* YMg4Pt2 (P42/mnm): r2SCAN meta-GGA unit cell volume 281.0 Å³, number of formula units Z 2, volume per atom 20.07 Å³
* PrAl₂N₃ (praseodymium aluminum nitride) (Cmc2₁, orthorhombic): r2SCAN meta-GGA conventional cell volume (Z = 4) 313.7 Å³
* cesium magnesium iodide (P6$_3$/mmc, hexagonal): r2SCAN meta-GGA cell volume V (10 atoms) 419.7 Å³
* rock-salt MgSe (Fm-3m): r2SCAN meta-GGA volume of the conventional unit cell (Z = 4) 163.8 Å³
* ordered Zr$_{0.5}$Ti$_{0.5}$SeS (Cmmm, orthorhombic): MACE-MPA-0 (machine-learned potential) cell volume V (12 atoms) 274.6 Å³
* strontium chromium oxide Sr$_5$Cr$_5$O$_{14}$ (P$\bar{3}$m1, trigonal): PBE+U volume of the unit cell 325.9 Å³, number of atoms in the cell 24
* Li₃GdBr₆ (lithium gadolinium bromide) (C2/m, monoclinic): GGA-PBE conventional cell volume (20 atoms) 555.6 Å³, volume per atom 27.78 Å³
* InBiGaAlSb4 (Aem2): PET-OMAD-S (machine-learned potential) volume of the conventional unit cell (32 atoms) 1071 Å³
* AlBN$_2$ (Pmc2$_1$, orthorhombic): r2SCAN meta-GGA unit cell volume (8 atoms) 64.34 Å³
* Ti11Si5 (I422): r2SCAN meta-GGA unit-cell volume (Z = 6) 1494 Å³, volume per atom 15.56 Å³
* Zr$_4$Se$_7$S (R3m, rhombohedral): GGA-PBEsol volume of the unit cell (hexagonal axes) 886.9 Å³, number of formula units Z 3
* V$_2$AsSe (P2$_1$/m, monoclinic): GGA-PBEsol unit cell volume 119.6 Å³, number of atoms in the cell 8
* ordered W$_{0.5}$Mo$_{0.5}$Si$_2$ (Cmmm, orthorhombic): MACE-MPA-0 (machine-learned potential) cell volume V 162.4 Å³, number of atoms in the cell 12
* Sc-Mg-Pd compound Sc$_2$MgPd$_3$ (P4/mmm, tetragonal): r2SCAN meta-GGA unit cell volume (6 atoms) 103.3 Å³, volume per atom 17.22 Å³
* Ca2RuAlO6 (Fm-3m): r2SCAN+D3(BJ) (remark: not the ground state) conventional cell volume (Z = 4) 430.5 Å³
* AgAu3O4 (P-1): r2SCAN meta-GGA unit-cell volume (Z = 2) 251.7 Å³, volume per atom 15.73 Å³